Calculated properties

1. ordered CuIn0.5Ga0.5TeSe (C2, no. 5), magnesium at the gallium position (MgGa): HSE06 acceptor level (0/-1) above E_v 0.03 eV, acceptor level (0/-1) below E_c 0.94 eV
2. YBS3O12 (C2/c, no. 15), oxygen vacancy defect (VO), 8f site, fractional coordinates 0.15, 0.15, 0.32: r²SCAN with HSE06 band edges (remark: further charges may be stable) double donor level (+2/+1) above E_v 1.69 eV, double donor level (+2/+1) below E_c 5.88 eV, donor level (+1/0) above E_v 1.70 eV, donor level (+1/0) below E_c 5.87 eV
3. ordered Ba0.5Sr0.5AgTeF (P4mm, no. 99), fluorine vacancy defect (VF): DD-RSH-CAM donor level (+1/0) above E_v 1.81 eV, donor level (+1/0) below E_c 1.05 eV, acceptor level (0/-1) above E_v 2.80 eV, acceptor level (0/-1) below E_c 0.06 eV
4. Ca2TiO4 (Pnma, no. 62), aluminum at the titanium position (AlTi): r²SCAN with HSE06 band edges (remark: further charges may be stable) acceptor level (0/-1) above E_v 1.96 eV, acceptor level (0/-1) below E_c 3.87 eV
5. IGZO (InGaZnO4) (P2/m, no. 10), defect pair of silicon at the gallium position and a fluorine interstitial (Si_Ga–F_i), alloy in an ordered configuration: HSE06 (remark: Si_Ga–F_i(0) can rearrange into a lower defect; Si_Ga–F_i can rearrange into a lower defect) donor level (+1/0) above E_v 0.56 eV, donor level (+1/0) below E_c 2.43 eV
6. monoclinic zirconium dioxide, defect pair of aluminum at the zirconium position and strontium at the zirconium position (AlZr–SrZr): HSE06 (remark: the host may rearrange around Al_Zr–Sr_Zr(0); the host may rearrange around Al_Zr–Sr_Zr(-1)) acceptor level (0/-1) above E_v 0.61 eV, acceptor level (0/-1) below E_c 4.60 eV
7. Al2Si2O7 (C2/m), interstitial H: r²SCAN with HSE06 band edges (remark: The perfect crystal gains by a distortion that a defect or a carrier set off in another calculation, so it is probably unstable at 0 K, and these numbers are for the undistorted form) transition level (+1/-1) above E_v 4.92 eV, transition level (+1/-1) below E_c 2.38 eV
8. Sc3GaTe6 (Cmc2_1, no. 36), cobalt at the scandium position (CoSc), Wyckoff 8b, (x, y, z) = (0.18, 0.4, 0.11): r²SCAN+rVV10 with HSE06 band edges acceptor level (0/-1) above E_v 0.11 eV, acceptor level (0/-1) below E_c 0.95 eV
9. Au2O(SeO3)2 (Pba2, no. 32), gold vacancy defect (VAu): HSE06 (remark: further charges may be stable) transition level (+1/-1) above E_v 1.46 eV, transition level (+1/-1) below E_c 1.53 eV, double acceptor level (-1/-2) above E_v 2.55 eV, double acceptor level (-1/-2) below E_c 0.45 eV
10. 4H-silicon carbide (P6_3mc, no. 186), barium at the carbon position (BaC), Wyckoff position 2b at (1/3, 2/3, 0.44): HSE06 (remark: further charges may be stable) acceptor level (0/-1) above E_v 2.36 eV, acceptor level (0/-1) below E_c 0.79 eV, double acceptor level (-1/-2) above E_v 2.64 eV, double acceptor level (-1/-2) below E_c 0.50 eV
11. wurtz-kesterite copper zinc silicon sulfide, silicon vacancy defect (VSi): HSE06 (remark: further charges may be stable) double donor level (+2/+1) above E_v 0.49 eV, double donor level (+2/+1) below E_c 2.56 eV, double acceptor level (-1/-2) above E_v 1.39 eV, double acceptor level (-1/-2) below E_c 1.66 eV
12. ordered Sn0.5Ge0.5O2 (Cmmm, no. 65), antimony at the germanium position (SbGe): DD-RSH-CAM donor level (+1/0) above E_v 4.25 eV, donor level (+1/0) below E_c 0.02 eV
13. DyPSe3S (P-1, no. 2), magnesium at the dysprosium position (MgDy): DD-RSH-CAM (remark: 4f levels left out) acceptor level (0/-1) above E_v 0.92 eV, acceptor level (0/-1) below E_c 1.63 eV
14. Ag2GaAlTe4 (I-4), Te vacancy: r²SCAN+rVV10 with HSE06 band edges transition level (+2/0) above E_v 0.29 eV, transition level (+2/0) below E_c 1.36 eV, acceptor level (0/-1) above E_v 0.56 eV, acceptor level (0/-1) below E_c 1.08 eV, double acceptor level (-1/-2) above E_v 1.13 eV, double acceptor level (-1/-2) below E_c 0.51 eV
15. Ruddlesden-Popper Sr2HfO4 (I4/mmm), Al on Hf's site: HSE06 (remark: further charges may be stable; The perfect crystal gains by a distortion that a defect or a carrier set off in another calculation, so it is probably unstable at 0 K, and these numbers are for the undistorted form) donor level (+1/0) above E_v 0.25 eV, donor level (+1/0) below E_c 5.01 eV, acceptor level (0/-1) above E_v 0.80 eV, acceptor level (0/-1) below E_c 4.47 eV
16. Sr2Ge2Se5 (P2_1/c, no. 14), hydrogen interstitial (H_i): r²SCAN+rVV10 with HSE06 band edges (remark: further charges may be stable) transition level (+1/-1) above E_v 1.59 eV, transition level (+1/-1) below E_c 0.55 eV
17. Ag3VSe3S (R3m, no. 160), vanadium vacancy defect (Va_V): r²SCAN+rVV10 with HSE06 band edges transition level (+1/-1) above E_v 0.45 eV, transition level (+1/-1) below E_c 1.10 eV, double acceptor level (-1/-2) above E_v 1.05 eV, double acceptor level (-1/-2) below E_c 0.50 eV
18. ordered CdSe0.25S0.75 (R3m, no. 160), selenium vacancy defect (VSe): DD-RSH-CAM (remark: further charges may be stable) transition level (+2/0) above E_v 1.26 eV, transition level (+2/0) below E_c 0.97 eV
19. BaB2Se6 (Cmce), interstitial H: HSE06 transition level (+1/-1) above E_v 0.89 eV, transition level (+1/-1) below E_c 1.82 eV
20. Zn3TeS2 (Cc), Zn vacancy, site 4a at 0.04 0.24 0.5: r²SCAN with HSE06 band edges double acceptor level (-1/-2) above E_v 1.06 eV, double acceptor level (-1/-2) below E_c 1.52 eV
21. ZnAlSbTe (R3m, no. 160), indium at the zinc position (InZn): r²SCAN+rVV10 with HSE06 band edges transition level (+1/-1) above E_v 1.54 eV, transition level (+1/-1) below E_c 0.51 eV
22. Mg3Nb2O8 (Cmce, no. 64), aluminum at the magnesium position (AlMg), on the 8e position, fractional coordinates 0.25, 0.13, 0.25: HSE06 donor level (+1/0) above E_v 5.06 eV, donor level (+1/0) below E_c 1.05 eV, acceptor level (0/-1) above E_v 5.57 eV, acceptor level (0/-1) below E_c 0.54 eV
23. Lu2Ge2O7 (P-1), Mg on Lu's site, site 2i at 0.23 0.45 0.24: r²SCAN with HSE06 band edges (remark: further charges may be stable) acceptor level (0/-1) above E_v 1.38 eV, acceptor level (0/-1) below E_c 3.92 eV
24. Te2O3F2 (P-1, no. 2), oxygen-on-fluorine antisite (OF), site multiplicity 2, Wyckoff letter i, coordinates 0.18, 0.46, 0.71: r²SCAN+rVV10 with HSE06 band edges (remark: further charges may be stable) transition level (+1/-1) above E_v 1.43 eV, transition level (+1/-1) below E_c 3.23 eV